| composition | bulk modulus [GPa], experimental |
|---|---|
| W (Im-3m, bcc) | 311 |
| PbF2 (Fm-3m, fluorite, adiabatic, from single-crystal elastic constants, 298 K) | 60 |